Calculated properties

We ran HSE06 with spin–orbit coupling on n-type conduction in NaLi<sub>5</sub>Sn<sub>4</sub> (space group R3m) and found that its thermopower at room temperature for a doping level of 1e+18 cm⁻³ is -9 uV/K, its thermopower at room temperature for a doping level of 1e+19 cm⁻³ is -9 uV/K and its thermopower at room temperature for a doping level of 1e+20 cm⁻³ is -9 uV/K.

When the (11-20) surface of InAl2P2Sb (space group P3m1) (4.1 Å film) is calculated with HSE, the surface electron affinity (EA) is 3.5 eV.

We ran r²SCAN on the Sm<sub>2</sub>Pt<sub>3</sub>Ge<sub>5</sub> (101) surface (space group Ibam) and found that its specific surface energy is 0.9 J/m².

We ran r²SCAN on In<sub>5</sub>GaF<sub>8</sub> (space group I-4) and found that its number of 5s electrons per indium atom in filled states is 1.6, its occupied In 5s band centre relative to the VBM is -1.83 eV, its number of 5p electrons per indium atom in filled states is 0.7, its occupied In 5p band centre relative to the VBM is -3.04 eV, its number of 4s electrons per gallium atom in filled states is 0.4 and its occupied Ga 4s band centre relative to the VBM is -7.90 eV.

We ran HSE on Ba2AgO2Br (space group R-3m) and found that its theoretical band gap is 4.0 eV.

When the cubic LiI(111)/tetragonal AgAlTe<sub>2</sub>(101) interface is calculated with r2SCAN+rVV10, the interface separation energy is 0.302 J/m², the minimum atom–atom distance between film and substrate is 2.59 Å and the interface dipole is 0.0538 eV.

When a dilute Ir dopant in Ni3Sn-type Mn<sub>3</sub>Sn is calculated with r²SCAN (remark: it replaces Sn), the solution energy referenced to the solute chemical potential at saturation is 0.32 eV and the relaxation volume ΔV<sub>rel</sub> is -7.4 Å³ per solute atom.

We ran AFQMC on cohesion (against r2SCAN) on Ba<sub>2</sub>Sr(AsO<sub>4</sub>)<sub>2</sub> (space group R-3m) and found that its auxiliary-field quantum Monte Carlo correction to the cohesive energy is 0.01 eV atom⁻¹.